Simulation summary

Au on Si(110) / r2SCAN / specific interfacial energy 0.479 J m⁻²